## monoclinic Fe3CoP4 (Pm)
r2SCAN meta-GGA results
minimum iron–phosphorus bond distance d_min: 2.20 Å
minimum cobalt–phosphorus bond distance d_min: 2.21 Å

## orthorhombic BaAu3GaAl (Cmcm)
r2SCAN meta-GGA results
minimum gold–aluminum bond distance d_min: 2.47 Å
minimum gold–gallium bond distance d_min: 2.50 Å
minimum barium–gold bond distance d_min: 3.33 Å

## Zr2AuAl (Pmmm)
r2SCAN meta-GGA results
minimum gold–aluminum bond distance d_min: 2.88 Å
smallest zirconium–zirconium separation d_min: 2.88 Å

## Dy4Ir7Ge6 (Im-3m)
r2SCAN meta-GGA results
minimum iridium–germanium bond distance d_min: 2.57 Å
minimum dysprosium–iridium bond distance d_min: 2.95 Å

## monoclinic SrCu3Sn2 (C2/m)
r2SCAN meta-GGA results
smallest copper–copper separation d_min: 2.37 Å
minimum copper–tin bond distance d_min: 2.55 Å
minimum strontium–copper bond distance d_min: 3.18 Å

## Y4CSe3 (Cmmm)
r2SCAN meta-GGA results
minimum yttrium–carbon bond distance d_min: 2.51 Å
minimum yttrium–selenium bond distance d_min: 2.82 Å

## monoclinic Sc6GeSb2Se3 (C2/m)
r2SCAN meta-GGA results
minimum scandium–germanium bond distance d_min: 2.68 Å
minimum scandium–selenium bond distance d_min: 2.73 Å
minimum scandium–antimony bond distance d_min: 2.86 Å

## monoclinic AgAu5 (Cm)
r2SCAN meta-GGA results
smallest silver–silver separation d_min: 2.85 Å
smallest gold–gold separation d_min: 2.85 Å

## Y3IrC4 (C2/m)
r2SCAN meta-GGA results
smallest carbon–carbon separation d_min: 1.34 Å
minimum iridium–carbon bond distance d_min: 1.95 Å
minimum yttrium–carbon bond distance d_min: 2.38 Å

## monoclinic Ba4YCo3O12 (C2/m)
r2SCAN meta-GGA results
minimum cobalt–oxygen bond distance d_min: 1.81 Å
minimum yttrium–oxygen bond distance d_min: 2.19 Å
minimum barium–oxygen bond distance d_min: 2.88 Å

## orthorhombic WPt (Pmma)
r2SCAN meta-GGA results
smallest platinum–platinum separation d_min: 2.74 Å
smallest tungsten–tungsten separation d_min: 2.74 Å

## orthorhombic Ni2Pt (Pnma)
r2SCAN meta-GGA results
minimum nickel–platinum bond distance d_min: 2.54 Å
smallest nickel–nickel separation d_min: 2.55 Å

## triclinic In2NpF4 (P-1)
r2SCAN+rVV10 results
minimum indium–fluorine bond distance d_min: 2.23 Å
minimum neptunium–fluorine bond distance d_min: 2.24 Å

## rhombohedral Rb2NaNiBr6 (R-3m)
r2SCAN+U+rVV10 results
minimum nickel–bromine bond distance d_min: 2.51 Å
minimum sodium–bromine bond distance d_min: 2.80 Å
minimum rubidium–bromine bond distance d_min: 3.68 Å

## tetragonal Ni2RuGa3 (P4/mmm)
r2SCAN meta-GGA results
minimum nickel–gallium bond distance d_min: 2.50 Å
minimum ruthenium–gallium bond distance d_min: 2.56 Å

## monoclinic TaTe3 (P21/m)
r2SCAN+rVV10 results
smallest tellurium–tellurium separation d_min: 2.78 Å
minimum tantalum–tellurium bond distance d_min: 2.82 Å

## monoclinic Pd2Pt3Cu4 (C2/m)
r2SCAN meta-GGA results
minimum palladium–copper bond distance d_min: 2.61 Å
smallest platinum–platinum separation d_min: 2.62 Å
minimum platinum–copper bond distance d_min: 2.63 Å

## rhombohedral Eu2AsI (R-3m)
r2SCAN+rVV10 results
minimum europium–arsenic bond distance d_min: 3.00 Å
minimum europium–iodine bond distance d_min: 3.40 Å

## Ca3Ni6Ge2 (Im-3m)
r2SCAN meta-GGA results
minimum nickel–germanium bond distance d_min: 2.42 Å
minimum calcium–nickel bond distance d_min: 2.83 Å

## Tl3NdSb2Se6 (C2/m)
r2SCAN+rVV10 results
minimum antimony–selenium bond distance d_min: 2.87 Å
minimum neodymium–selenium bond distance d_min: 2.95 Å
minimum thallium–selenium bond distance d_min: 3.23 Å

## monoclinic CuS2Cl (P21/c)
r2SCAN+rVV10 results
smallest sulfur–sulfur separation d_min: 1.95 Å
minimum copper–sulfur bond distance d_min: 2.22 Å
minimum copper–chlorine bond distance d_min: 2.27 Å

## triclinic C9H7FO4 (P-1)
r2SCAN+rVV10 results
minimum hydrogen–oxygen bond distance d_min: 1.01 Å
minimum carbon–hydrogen bond distance d_min: 1.08 Å
minimum carbon–oxygen bond distance d_min: 1.21 Å
minimum carbon–fluorine bond distance d_min: 1.34 Å
smallest carbon–carbon separation d_min: 1.38 Å

## Y4Mg3In (R-3m)
r2SCAN meta-GGA results
minimum yttrium–magnesium bond distance d_min: 3.23 Å
minimum yttrium–indium bond distance d_min: 3.26 Å

## tetragonal NiIr5Ga4 (P4/mmm)
r2SCAN meta-GGA results
minimum iridium–gallium bond distance d_min: 2.57 Å
minimum nickel–iridium bond distance d_min: 2.58 Å